Calculated properties

r²SCAN gives DyOs2Si2 in I4/mmm an ε″ (interband, 0.5 eV) of 47, an ε″ (interband, 0.75 eV) of 33, an ε″ (interband, 1 eV) of 23, an ε″ (interband, 1.25 eV) of 17, an ε″ (interband, 1.5 eV) of 12 and an ε″ (interband, 2 eV) of 7.3. r²SCAN predicts that Mg2Ni3Sb in R-3m has an ε″ (interband, 3 eV) of 10 and an ε″ (interband, 5 eV) of 8.3. r²SCAN predicts that Lu2Au2Sn in P42/mnm has an ε″ (interband, 3 eV) of 14 and an ε″ (interband, 5 eV) of 5.5. r²SCAN predicts that TaW5 in Cmmm has an ε″ (interband, 3 eV) of 20 and an ε″ (interband, 5 eV) of 19. r²SCAN gives YSc4Pt5 in P4/mmm an ε″ (interband, 3 eV) of 3.4 and an ε″ (interband, 5 eV) of 17. r²SCAN predicts that Pd3CuAg2 in P-3m1 has an ε″ (interband, 3 eV) of 9.7 and an ε″ (interband, 5 eV) of 5.0. r²SCAN predicts that DyAlGe in Cmcm has an ε″ (interband, 0.5 eV) of 21, an ε″ (interband, 0.75 eV) of 21, an ε″ (interband, 1 eV) of 29, an ε″ (interband, 1.25 eV) of 25, an ε″ (interband, 1.5 eV) of 22 and an ε″ (interband, 2 eV) of 23. r2SCAN+rVV10 gives PdSn4P2 in P2/m an ε″ (interband, 0.5 eV) of 11, an ε″ (interband, 0.75 eV) of 12, an ε″ (interband, 1 eV) of 13, an ε″ (interband, 1.25 eV) of 13, an ε″ (interband, 1.5 eV) of 14 and an ε″ (interband, 2 eV) of 19.